{"compound": "tetragonal Sr₂ZnN₂(001) on top of cubic SrTiO₃(100), lattice match 3", "method": "r²SCAN+rVV10", "work of separation W_sep [J/m^2]": 2.83, "shortest distance across the interface [angstrom]": 2.04, "interfacial dipole energy [eV]": -3.82}
{"compound": "C2/m CuAl(001) on I4/mmm BaO2(001)", "method": "r²SCAN+rVV10", "remark": "this method failed a lab check: work of separation", "work of separation W_sep [J/m^2]": 4.60}